Simulation summary

With r²SCAN, we obtain for Pd3Sr2 (Cmce) a cell volume V (Z = 4) of 468.4 Å³.

Calculations on AuBaC6 (R-3m) with r2SCAN+rVV10 yield a cell volume V (hexagonal axes) of 1390 Å³, a number of formula units Z of 12 and a volume per atom of 14.48 Å³.